First-principles data

compound	symmetry	case	theory	result
TaNbCo3Cu	Amm2	-	r2SCAN-L	mean density of states in a window of roughly ±0.4 eV centred on EF 1.366 states/eV per atom
Fe6Cu3PdNi2	P4/mmm	-	GGA-PBEsol	mean density of states in a window of roughly ±0.4 eV centred on EF 0.819 states/eV per atom; spin polarization P close to the Fermi level -48.08 %; Voigt–Reuss–Hill shear modulus 87.80 GPa; Young's modulus E in the Hill approximation 228.6 GPa; elastic modulus C11 349.7 GPa; elastic modulus C12 71.17 GPa
MnCuCo4Sn2	P4/mmm, tetragonal	superlattice with 1/1 periodicity	r2SCAN+SOC	mean density of states in a window of roughly ±0.4 eV centred on EF 0.724 states/eV per atom; max. atomic spin moment ms 3.334 μ_B; largest single-atom μ_orb (magnitude) 0.056 μ_B
MgCu3S3Te	P3m1, trigonal	-	DFT-LDA	mean density of states in a window of roughly ±0.4 eV centred on EF 0.647 states/eV per atom
PdPtSb2	P-3m1	-	r²SCAN	mean density of states in a window of roughly ±0.4 eV centred on EF 0.463 states/eV per atom; highest Gamma-point phonon wavenumber of the calculated cell 182.1 cm^-1
LaYRu4	F-43m, cubic	neutral missing Y atom, supercell of 24 atoms	GGA-PBEsol	mean density of states in a window of roughly ±0.4 eV centred on EF 1.299 states/eV per atom
La8RuIrPt2	P2/m, monoclinic	-	HSE	mean density of states in a window of roughly ±0.4 eV centred on EF 0.762 states/eV per atom
TaNb2Pd6Al3	Cmmm	-	WC	mean density of states in a window of roughly ±0.4 eV centred on EF 0.610 states/eV per atom
Hf3Zr3NbN8	R-3m	neutral Hf interstitial, 30-atom cell	SOGGA	mean density of states in a window of roughly ±0.4 eV centred on EF 0.289 states/eV per atom
Zr8Fe3Ni	P422, tetragonal	-	mBEEF	mean density of states in a window of roughly ±0.4 eV centred on EF 0.959 states/eV per atom
NiPdAl	P4/mbm, tetragonal	superlattice with 1/1 periodicity	HSE12s	mean density of states in a window of roughly ±0.4 eV centred on EF 0.309 states/eV per atom
Ti2RuZn	P4/mmm, tetragonal	-	HSEsol	mean density of states in a window of roughly ±0.4 eV centred on EF 0.304 states/eV per atom